Hf<sub>3</sub>ZrC<sub>4</sub> (Cmmm)
functional: MACE-MPA-0 (machine-learned potential)
volume of the unit cell: 203.8 Å³
number of formula units Z: 2
volume per atom: 12.74 Å³

YMgSiGe<sub>2</sub> (P3m1)
functional: r2SCAN+SOC
volume of the unit cell: 107.2 Å³
number of atoms in the cell: 5
volume per atom: 21.44 Å³